{"formula": "InAlSe2S", "sg": "Cc, no. 9", "xc": "r²SCAN+rVV10", "unit cell volume [Å³]": 521.8, "number of formula units Z": 4, "volume per atom [Å³]": 26.09}
{"formula": "Hf", "sg": "Fm-3m, no. 225", "xc": "MACE-MPA-0 (machine-learned potential)", "volume of the unit cell [Å³]": 88.94, "number of atoms in the cell": 4}
{"formula": "LiCl", "sg": "P63mc", "xc": "GGA-PBE", "cell volume V [Å³]": 84.21, "number of formula units Z": 2}
{"formula": "Hf2AlC MAX phase", "xc": "optB88-vdW", "volume of the unit cell (Z = 2) [Å³]": 133.4, "volume per atom [Å³]": 16.68}
{"formula": "BaAuO2", "sg": "C2/m, no. 12", "xc": "HSE", "unit cell volume (Z = 4) [Å³]": 288.2}
{"formula": "Zr2Hf4C5N", "sg": "C2, no. 5", "xc": "r²SCAN", "cell volume (24 atoms) [Å³]": 300.8}
{"formula": "Ta2P3", "sg": "P-6m2, no. 187", "xc": "rev-vdW-DF2", "unit cell volume (5 atoms) [Å³]": 84.03, "volume per atom [Å³]": 16.81}
{"formula": "rock-salt AlN", "xc": "r²SCAN", "conventional cell volume (8 atoms) [Å³]": 66.25}
{"formula": "LiTlSbBr6", "sg": "P312, no. 149", "xc": "r²SCAN+rVV10", "unit-cell volume [Å³]": 289.0, "number of formula units Z": 1}
{"formula": "NbTa3C2", "sg": "C2/m, no. 12", "xc": "GGA-PBEsol", "unit cell volume [Å³]": 328.1, "number of formula units Z": 4}
{"formula": "Ca3Zn3Cd", "sg": "Imm2, no. 44", "xc": "optB88-vdW", "unit cell volume (Z = 2) [Å³]": 345.6, "volume per atom [Å³]": 24.68}
{"formula": "MgHfTi2C2", "sg": "P63/mmc, no. 194", "xc": "r²SCAN", "unit cell volume [Å³]": 176.8, "number of atoms in the cell": 12}
{"formula": "Ti3CrCuTe8", "sg": "R3m, no. 160", "xc": "HSE", "cell volume (hexagonal axes, 39 atoms) [Å³]": 1050}
{"formula": "Zn3SiGe2P6", "sg": "C2, no. 5", "xc": "r²SCAN+rVV10", "unit-cell volume [Å³]": 464.4, "number of formula units Z": 2}
{"formula": "SnTe2", "sg": "Pnnm, no. 58", "xc": "r²SCAN", "unit-cell volume (Z = 2) [Å³]": 217.1}
{"formula": "W2Ti2Ge3Si5", "sg": "P4mm", "xc": "SevenNet-l3i5 (machine-learned potential)", "unit cell volume [Å³]": 173.8, "number of atoms in the cell": 12, "volume per atom [Å³]": 14.48}